ordered Hf0.5Zr0.5SiO4 (I-4m2, No. 119) was studied in DFT (PBE) (remark: doubtful: it includes the strain energy of another functional's geometry), where its E_mix (ref. HfSiO4 and ZrSiO4, both I41/amd) equals 0.293 meV per atom.